r2SCAN meta-GGA predicts that Ca2SnSiTe6 (space group C2/m) has a conventional cell volume of 5434 Å³, a number of formula units Z of 16 and a volume per atom of 33.96 Å³. HSEsol predicts that Cs8Sm7YGe8Se32 (space group No. 1) has a volume of the conventional unit cell (Z = 1) of 1728 Å³. DFT (PBEsol) predicts that Au has a conventional cell volume of 69.04 Å³, a number of atoms in the cell of 4 and a volume per atom of 17.26 Å³. r²SCAN+U+rVV10 predicts that KNiCl3 (space group I4/mcm) has a cell volume (Z = 4) of 437.2 Å³.